Simulation summary

With DFT-r2SCAN, we obtain for Ga2GdIr2 (No. 139) (-1% uniaxial strain parallel to [001]) a lowest optical-branch frequency at the BZ center (negative for an imaginary mode) of 82.42 cm^-1.

Calculations on AgGaSe4Zn2 (No. 121) (+2.4% uniaxial strain parallel to [110]) with Hartree-Fock yield a lowest optical-branch frequency at the BZ center (negative for an imaginary mode) of 55.99 cm^-1.

With DFT-r2SCAN, we obtain for VRuNiAu (Pmmm) (on the lattice of VRuPtAu) (remark: doubtful) a lowest optical-branch frequency at the BZ center (negative for an imaginary mode) of 49.77 cm^-1.

Calculations on V5Mo2 (I4/mmm) with DFT-HSE06 yield a lowest optical-branch frequency at the BZ center (negative for an imaginary mode) of -43.06 cm^-1.

With PET-MAD-S 1.6+D3(BJ) (machine-learned potential), we obtain for orthorhombic-II HfO2 a lowest optical-branch frequency at the BZ center (negative for an imaginary mode) of 83.58 cm^-1.

Calculations on AsHg2PSr2 (No. 187) with PET-OMat-S (machine-learned potential) yield a lowest optical-branch frequency at the BZ center (negative for an imaginary mode) of 34.46 cm^-1.

Calculations on CuNiTi (No. 63) with DFT-PBEsol yield a lowest optical-branch frequency at the BZ center (negative for an imaginary mode) of 94.32 cm^-1.

With DFT-PBEsol, we obtain for MgSnTe2 (No. 166) a lowest optical-branch frequency at the BZ center (negative for an imaginary mode) of 68.09 cm^-1.